HgK₄As₂ [R-3m, No. 166]
functional: GGA-PBEsol
cell volume (hexagonal axes): 783.4 Å³
number of formula units Z: 3

CaSiP₂ [I-42d, No. 122]
functional: r²SCAN
cell volume (16 atoms): 346.4 Å³